Compound & Space group & Functional & Largest unsigned sphere-projected magnetic moment among nickel sites [Bohr magnetons] \\
\hline
monoclinic NbNiO4 & C2/m, #12 & HSE06 hybrid DFT & 0.94 \\